DFT results

Calculations on the rubidium lanthanum neptunium oxide Rb3La3NpO8 (R-3m) with r²SCAN yield a distance between the nearest neptunium and oxygen atoms of 2.27 Å, a distance between the nearest lanthanum and oxygen atoms of 2.43 Å and a distance between the nearest rubidium and oxygen atoms of 3.00 Å.
With r2SCAN+rVV10, we obtain for the sodium technetium bromide NaTc2Br8 (P-1) a distance between the nearest technetium and bromine atoms of 2.44 Å and a distance between the nearest sodium and bromine atoms of 2.85 Å.
Calculations on HfCrCo intermetallic (Amm2) with r²SCAN yield a closest Cr–Cr contact distance of 2.38 Å, a closest Co–Co contact distance of 2.41 Å, a distance between the nearest chromium and cobalt atoms of 2.50 Å, a distance between the nearest hafnium and cobalt atoms of 2.87 Å and a distance between the nearest hafnium and chromium atoms of 2.87 Å.
With r2SCAN+rVV10, we obtain for Li3YPu2Te6 (C2/m) a distance between the nearest lithium and tellurium atoms of 3.02 Å, a distance between the nearest yttrium and tellurium atoms of 3.08 Å and a distance between the nearest plutonium and tellurium atoms of 3.13 Å.
With r²SCAN, we obtain for Sc4Ni2RhGa intermetallic (R-3m) a distance between the nearest scandium and rhodium atoms of 2.72 Å, a distance between the nearest scandium and nickel atoms of 2.75 Å and a distance between the nearest scandium and gallium atoms of 2.81 Å.
Calculations on KGd(SO4)2 (P-1) with r²SCAN yield a distance between the nearest sulfur and oxygen atoms of 1.47 Å, a distance between the nearest gadolinium and oxygen atoms of 2.33 Å and a distance between the nearest potassium and oxygen atoms of 2.62 Å.
Calculations on MoCoNi2 intermetallic (I-4m2) with r²SCAN yield a distance between the nearest cobalt and nickel atoms of 2.54 Å, a distance between the nearest molybdenum and cobalt atoms of 2.54 Å and a distance between the nearest molybdenum and nickel atoms of 2.54 Å.
Calculations on the nickel ruthenium telluride Ni8RuTe8 (Fm-3m) with r²SCAN yield a distance between the nearest nickel and tellurium atoms of 2.46 Å and a distance between the nearest ruthenium and tellurium atoms of 2.65 Å.